Calculations on Ca₂Mg₂As₂O (I4/mmm) with DFT (r2SCAN) yield a square root of the per-axis mean-square displacement (MSD) of Ca at 0 K of 0.050 Å, a square root of the per-axis mean-square displacement (MSD) of Mg at 0 K of 0.056 Å, a square root of the per-axis mean-square displacement (MSD) of As at 0 K of 0.041 Å and a square root of the per-axis mean-square displacement (MSD) of O at 0 K of 0.056 Å. With DFT (r2SCAN), we obtain for LaMg₂TaN₄ (lanthanum magnesium tantalum nitride) (Pmn2₁) a square root of the per-axis mean-square displacement (MSD) of La at 0 K of 0.035 Å, a square root of the per-axis mean-square displacement (MSD) of Mg at 0 K of 0.051 Å, a square root of the per-axis mean-square displacement (MSD) of Ta at 0 K of 0.028 Å and a square root of the per-axis mean-square displacement (MSD) of N at 0 K of 0.056 Å. Calculations on Hf₂ZrPd₄Sb₄ (hafnium zirconium palladium antimonide) (I-42m) with DFT (r2SCAN) yield a square root of the per-axis mean-square displacement (MSD) of Hf at 0 K of 0.030 Å, a square root of the per-axis mean-square displacement (MSD) of Zr at 0 K of 0.035 Å, a square root of the per-axis mean-square displacement (MSD) of Pd at 0 K of 0.036 Å and a square root of the per-axis mean-square displacement (MSD) of Sb at 0 K of 0.034 Å. With DFT (r2SCAN), we obtain for BaSr₃Zr₄O₁₂ (barium strontium zirconium oxide) (Pm) a square root of the per-axis mean-square displacement (MSD) of Ba at 0 K of 0.035 Å, a square root of the per-axis mean-square displacement (MSD) of Sr at 0 K of 0.043 Å, a square root of the per-axis mean-square displacement (MSD) of Zr at 0 K of 0.032 Å and a square root of the per-axis mean-square displacement (MSD) of O at 0 K of 0.061 Å. Calculations on Sr2YSbO6 (P21/c) with DFT (r2SCAN) yield a square root of the per-axis mean-square displacement (MSD) of Sr at 0 K of 0.041 Å, a square root of the per-axis mean-square displacement (MSD) of Y at 0 K of 0.033 Å, a square root of the per-axis mean-square displacement (MSD) of Sb at 0 K of 0.028 Å and a square root of the per-axis mean-square displacement (MSD) of O at 0 K of 0.059 Å.